First-principles data

Formula; Space group; Functional; Formation energy [eV/atom]
Al₄Si; I4/m; r2SCAN; 0.1